First-principles data

calcite-type MnCO3 / MACE-MPA-0 (machine-learned potential) / unit cell volume (hexagonal axes) 329.6 Å³ / number of atoms in the cell 30